Simulation summary

compound & space group & functional & effective mass of holes in the a–b plane [m₀] & c-axis hole effective mass [m₀] \\
\hline
MgAgSb & I-4c2 & r2SCAN meta-GGA & 0.28 & 0.24 \\